When MgZrPt2Al2 in P-3m1 is calculated with DFT-r2SCAN, the unit cell volume (6 atoms) is 100.3 Å³. When Y2Pt5Si2 in P4/mmm, tetragonal is calculated with HSEsol, the unit cell volume (9 atoms) is 149.7 Å³. We ran DFT-r2SCAN on CsAlF4 in P-62m, hexagonal and found that its unit cell volume is 288.5 Å³ and its number of formula units Z is 3. We ran r²SCAN+rVV10 on K3Ce2ErS6 in C2/m, monoclinic and found that its unit cell volume is 646.3 Å³ and its number of atoms in the cell is 24. We ran rVV10 on Sn2InSbSe5 in Cmc2_1, orthorhombic and found that its unit cell volume is 1025 Å³ and its number of atoms in the cell is 36. When In2Ge2S7 in Fd-3m, cubic is calculated with DFT-PBEsol, the unit cell volume is 1785 Å³, the number of atoms in the cell is 88 and the volume per atom is 20.29 Å³. We ran DFT-r2SCAN on 4H-ZnS in P63mc and found that its unit cell volume (Z = 4) is 156.7 Å³. We ran DFT-PBEsol on Ti6SiC2 in P-6 and found that its unit cell volume (9 atoms) is 112.8 Å³ and its volume per atom is 12.54 Å³. When Sr2PdGa3 in P-6m2, hexagonal is calculated with DFT-HSE06, the unit cell volume is 151.8 Å³, the number of formula units Z is 1 and the volume per atom is 25.30 Å³. When Cu2AlSi in Fm-3m, cubic is calculated with DFT-PBEsol, the unit cell volume (16 atoms) is 207.9 Å³ and the volume per atom is 12.99 Å³. When L10 NiFe is calculated with vdW-DF2, the unit cell volume (2 atoms) is 24.58 Å³. We ran SevenNet-l3i5 (machine-learned potential) on baddeleyite-type TaNO and found that its unit cell volume is 130.9 Å³ and its number of formula units Z is 4. We ran DFT-PBEsol on FeCdSn5 in Ama2 and found that its unit cell volume (28 atoms) is 652.1 Å³. When Zn2TeS in P-4m2, tetragonal is calculated with DFT-PBE, the unit cell volume is 98.47 Å³, the number of formula units Z is 1 and the volume per atom is 24.62 Å³. We ran RPBE on MgCrO4 in I4_1/amd, tetragonal and found that its unit cell volume (24 atoms) is 293.2 Å³ and its volume per atom is 12.22 Å³. When Nb2WRh in P4/mmm, tetragonal is calculated with DFT-r2SCAN, the unit cell volume (Z = 1) is 65.64 Å³.